Simulation summary

Al6VHf (P4/mmm, No. 123) was studied in r²SCAN, where its magnetic moment per atom equals 0.01 μB/atom. hexagonal pentatitanium trisilicide was studied in AM05, where its magnetic moment per atom equals 0.00 μB/atom. Within r²SCAN, ordered LaGa0.5Al0.5 (Amm2, No. 38) is found to have a magnetic moment per atom of 0.09 μB/atom. Within r²SCAN, MgO (Pm-3m) is found to have a magnetic moment per atom of 0.00 μB/atom. CaMoSiO5 (C2/c) was studied in r²SCAN+U, where its magnetic moment per atom equals 0.00 μB/atom. Within HSE, a (110) thin film of AlCuPt (thickness ≈ 8 Å, Co substituted for the outermost Cu) is found to have a magnetic moment per atom of 0.41 μB/atom. As measured, RhGd (phase not stated) has a saturation moment per atom of 3.3 μB (4.2 K). RhGd (Pm-3m, No. 221) was studied in PBE0, where its magnetic moment per atom equals 3.44 μB/atom. IrSc3O6 (R-3, No. 148) was studied in r²SCANh, where its magnetic moment per atom equals 0.00 μB/atom.